Calculated properties

With r2SCAN+rVV10, we obtain for Sr₂AgAs (Amm2, #38) a convex hull distance ΔE_hull of 111 meV/atom, a cohesive energy of 3.36 eV/atom, a DOS at E_F of 0.08 per eV per atom, a band-structure Sommerfeld coefficient γ_band of 0.76 mJ/(mol K²) and a crystallographic density D_x of 5.13 g/cm³.
With r2SCAN+rVV10, we obtain for BaTi4Se8 (R-3m) a convex hull distance ΔE_hull of 22 meV/atom, a cohesive energy of 4.84 eV/atom, a DOS at E_F of 0.55 per eV per atom, a band-structure Sommerfeld coefficient γ_band of 16.9 mJ/(mol K²) and a crystallographic density D_x of 4.54 g/cm³.